## CuZn(110) on a graphite-type C(0001) substrate
r2SCAN+rVV10 results
remark: this method failed its lab check
contact angle: 141 degrees